Simulation summary

Within r²SCAN+rVV10 with HSE06 band edges, Se on Mo's site in 3R-MoSe2 (space group R3m) is found to have a zero-phonon transition energy for electron capture by the q = 0 defect of 0.76 eV, a lattice reorganization energy λ (e⁻ capture, initial q = 0) of 0.02 eV, a peak photon energy emitted if electron capture by the 0 charge state is radiative of 0.74 eV and an emission linewidth at 300 K for electron capture by the 0 charge state of 0.08 eV.

Holes in Sr2SnTe2S2 (space group P21/m) was studied in r²SCAN with spin–orbit coupling (remark: The undoped crystal's own electrons and holes change the coefficient by 10 μV/K or more up to 10¹⁸ per cm³ at 600 K and up to 10¹⁹ at 900 K, and the second set's often at heavier doping and lower temperature too. Those values, of which some even have their sign reversed, hang on the gap, and on giving electrons and holes the same relaxation time. r2SCAN usually makes a gap too narrow. HSE06 gives these bands a gap of 0.87 eV), where its peak relaxation-time-normalized power factor at 300 K equals 3.2 ×10¹⁰ W/(m K² s), its peak relaxation-time-normalized power factor at 600 K equals 8.4 ×10¹⁰ W/(m K² s) and its peak relaxation-time-normalized power factor at 900 K equals 13 ×10¹⁰ W/(m K² s).

Ag2Au6Zn3 (space group C2/m) was studied in r2SCAN, where its Au–Zn nearest-neighbor distance equals 2.67 Å and its Ag–Zn nearest-neighbor distance equals 2.75 Å.

Na2CuTiO4 (space group P-1) was studied in derived from displacements and Berry phases for the dielectric response (r²SCAN+U), where its lowest IR-active phonon frequency equals 111 1/cm.

Within r²SCAN+rVV10, Sc2PuI6 (space group C2/m) is found to have a net magnetization of 0.00 μB per atom.

NaBa2Sr2B3N6 (space group Fmmm) (on the lattice of NaSr2Pb2B3N6) was studied in r2SCAN, where its hole effective mass (harmonic mean over directions) equals 0.740 m_0.

Within r2SCAN, Cu4Se5S (space group Pmmn) is found to have an electronic DOS at the Fermi energy of 0.64 per eV per atom.

Within r²SCAN+rVV10, MoO2(101) (P4_2/mnm)/PbZrO3(011) (Pbam) (remark: this method failed a lab check: work of separation) is found to have an ideal work of separation (W_sep) of 1.30 J/m^2.

La4P3Te (space group P6_3/mmc) was studied in r²SCAN+rVV10, where its density of states at the Fermi level with spin-orbit coupling equals 0.24 per eV per atom.

Sn3Pb2Si3 (space group P3m1) was studied in PET-MAD-S 1.6+D3(BJ) (machine-learned potential) (remark: without LO-TO splitting), where its highest optical phonon frequency at Γ equals 334 1/cm.

Ca2CuSnGeAs (space group R3m) was studied in r2SCAN, where its crystallographic density Dx equals 4.88 g/cm³, its formation energy ΔEcp relative to the most competing phases equals -2 meV atom⁻¹, its cohesive energy per atom equals 3.77 eV atom⁻¹ and its total DOS at the Fermi energy equals 0.02 per eV per atom.

TiWPtAl3 (space group Amm2) (-3% uniaxial strain along [010], other dimensions held) was studied in r2SCAN, where its lowest optical-branch frequency at the BZ center (negative for an imaginary mode) equals 116.5 1/cm.